DFT results

With r2SCAN+U, we obtain for MnSb4O12 (space group P1) an elastic stiffness C45 of 0.9 GPa, an elastic stiffness C46 of -0.2 GPa and an elastic stiffness C56 of 1.1 GPa.